Computed values

1. ordered CaSe0.75S0.25 (P2/c): r2SCAN+rVV10 shifted to the HSE06 gap refractive index at long wavelengths 2.22, electronic permittivity 4.94, refractive index at 589 nm 2.32, birefringence at long wavelengths 0.000, birefringence at 589 nm 0.000, Abbe number 16
2. K4SiSe4 (P42/nmc): r2SCAN+rVV10 shifted to the HSE06 gap refractive index at long wavelengths 1.96, electronic permittivity 3.86, refractive index at 589 nm 2.04, birefringence at long wavelengths 0.013, birefringence at 589 nm 0.015, Abbe number 17
3. Ba2CoP2O8 (P2_1/c): r2SCAN+U shifted to the HSE06 gap refractive index at long wavelengths 1.69, electronic permittivity 2.85, refractive index at 589 nm 1.70, birefringence at long wavelengths 0.009, birefringence at 589 nm 0.010, Abbe number 62
4. C10H18MnN2O8 (P2_1/c): r2SCAN+rVV10 shifted to the HSE06 gap refractive index at long wavelengths 1.62, electronic permittivity 2.63, refractive index at 589 nm 1.65, birefringence at long wavelengths 0.161, birefringence at 589 nm 0.178, Abbe number 29
5. PbY2Br2 (lead yttrium bromide) (R-3m): r2SCAN+rVV10 shifted to the HSE06 gap refractive index at long wavelengths 3.48, electronic permittivity 12.1, refractive index at 589 nm 2.35, birefringence at long wavelengths 0.924, birefringence at 589 nm 2.005, onset of direct absorption at 1 per μm 0.97 eV
6. Ce2SiO4Te (Pbcm): r2SCAN+U shifted to the HSE06 gap refractive index at long wavelengths 2.25, electronic permittivity 5.08, refractive index at 589 nm 2.35, birefringence at long wavelengths 0.056, birefringence at 589 nm 0.061, Abbe number 16
7. Mg2Rb2HF5 (P4/mmm): r2SCAN shifted to the HSE06 gap refractive index at long wavelengths 1.51, electronic permittivity 2.27, refractive index at 589 nm 1.52, birefringence at long wavelengths 0.011, birefringence at 589 nm 0.012, Abbe number 76
8. Cs2MnTe2 (Ibam): r2SCAN+rVV10 shifted to the HSE06 gap refractive index at long wavelengths 2.13, electronic permittivity 4.52, refractive index at 589 nm 2.26, birefringence at long wavelengths 0.119, birefringence at 589 nm 0.164, Abbe number 10
9. BiSbTe3 (P2/m): r2SCAN+rVV10 shifted to the HSE06 gap refractive index at long wavelengths 5.47, electronic permittivity 30.0, refractive index at 589 nm 6.49, birefringence at long wavelengths 0.380, birefringence at 589 nm 1.883, onset of direct absorption at 1 per μm 0.85 eV
10. CsN2H5S2O6 (P2_12_12_1): r2SCAN+rVV10 shifted to the HSE06 gap refractive index at long wavelengths 1.57, electronic permittivity 2.48, refractive index at 589 nm 1.59, birefringence at long wavelengths 0.029, birefringence at 589 nm 0.030, Abbe number 78
11. RbNdP4O12 (P21/c): r2SCAN shifted to the HSE06 gap refractive index at long wavelengths 1.60, electronic permittivity 2.57, refractive index at 589 nm 1.61, birefringence at long wavelengths 0.010, birefringence at 589 nm 0.011, Abbe number 78
12. RuTl2Br2Cl4 (C2/m): r2SCAN+rVV10 shifted to the HSE06 gap refractive index at long wavelengths 2.34, electronic permittivity 5.48, refractive index at 589 nm 2.65, birefringence at long wavelengths 0.060, birefringence at 589 nm 0.535, onset of direct absorption at 1 per μm 1.54 eV
13. Na4MgU3N8 (R-3m): r2SCAN shifted to the HSE06 gap refractive index at long wavelengths 2.48, electronic permittivity 6.13, refractive index at 589 nm 2.64, birefringence at long wavelengths 0.467, birefringence at 589 nm 0.558, Abbe number 11
14. C18H14Cl2N2Zn (P-1): r2SCAN+rVV10 shifted to the HSE06 gap refractive index at long wavelengths 1.87, electronic permittivity 3.48, refractive index at 589 nm 1.94, birefringence at long wavelengths 0.299, birefringence at 589 nm 0.352, Abbe number 15
15. PbPmInBr6 (lead promethium indium bromide) (P-31c): r2SCAN+rVV10 shifted to the HSE06 gap refractive index at long wavelengths 2.05, electronic permittivity 4.21, refractive index at 589 nm 2.15, birefringence at long wavelengths 0.043, birefringence at 589 nm 0.048, Abbe number 14
16. VCl2F (C2/m): r2SCAN+U+rVV10 shifted to the HSE06 gap refractive index at long wavelengths 1.91, electronic permittivity 3.64, refractive index at 589 nm 1.99, birefringence at long wavelengths 0.347, birefringence at 589 nm 0.431, onset of direct absorption at 1 per μm 2.71 eV